Q: What does r2SCAN give for tetragonal V2Fe4SnGe (space group P4/mmm, #123)?
A: The total spin moment is 0.00 μB/formula unit.